First-principles data

compound	symmetry	functional	Mn²⁺ emission energy (r2SCAN+U) [eV]
Cl2F2K2Zn	I4/mmm	r2SCAN+U, scaled to measurement	2.15
ClMg2O4P	Pna21	r2SCAN+U, scaled to measurement	2.03
rock salt MgSe	Fm-3m	r2SCAN+U, scaled to measurement	1.94
Ba2CaO6Te	Fm-3m	r2SCAN+U, scaled to measurement	2.34
CdMg2S4Zn	I-42m	r2SCAN+U, scaled to measurement	2.22
Al2MgS4	Pnma	r2SCAN+U, scaled to measurement	1.76